Computed values

Li<sub>3</sub>LaBi<sub>2</sub> (P-3m1)
functional: r²SCAN with spin–orbit coupling
remark: The undoped crystal's own electrons and holes change the coefficient by 10 μV/K or more up to 10¹⁹ per cm³ at 300 K, up to 10²⁰ at 600 K and up to 10²⁰ at 900 K, and the second set's often at heavier doping and lower temperature too. Those values, of which some even have their sign reversed, hang on the overlap, and on giving electrons and holes the same relaxation time. r2SCAN can close a real gap. HSE06 gives these bands no gap
undoped thermopower S at 300 K with relaxation time inversely proportional to the DOS: 27 uV/K
undoped thermopower S at 600 K with relaxation time inversely proportional to the DOS: 45 uV/K
undoped thermopower S at 900 K with relaxation time inversely proportional to the DOS: 54 uV/K

Ti<sub>3</sub>O<sub>3</sub>N<sub>2</sub> (Cmcm)
functional: r²SCAN with spin–orbit coupling
undoped thermopower S at 900 K with relaxation time inversely proportional to the DOS: 462 uV/K